Simulation summary

SrPuO4 (R-3m) by PBEsol → unit cell volume (hexagonal axes, Z = 3) 238.4 Å³, volume per atom 13.24 Å³
Sc2CrRh9 (P4/mmm, #123) by r2SCAN → unit cell volume 172.6 Å³, number of formula units Z 1
GaAl6Sb7 (P63) by r2SCAN → unit cell volume (Z = 2) 822.4 Å³
Sn2Si (Imma) by MACE-MPA-0 (machine-learned potential) → unit cell volume 352.2 Å³, number of formula units Z 4, volume per atom 29.35 Å³
Mg2Nb2O7 (C2/m, #12) by PBEsol → unit cell volume (Z = 2) 296.4 Å³
In3Se2SF3 (R32) by optPBE-vdW → unit cell volume (hexagonal axes) 520.0 Å³, number of atoms in the cell 27
1T-TaTe2 (P-3m1, #164) by r2SCAN+rVV10 → unit cell volume (3 atoms) 82.65 Å³
InBP2 (P3m1) by PBEsol → unit cell volume (4 atoms) 70.76 Å³, volume per atom 17.69 Å³